Crystal	Space group	Theory	Calculated smallest direct gap [eV]	Calculated fundamental gap including spin–orbit effects [eV]
monoclinic Ba1 Mg1 S4 Si1	P21/m	HSE06	3.60	3.53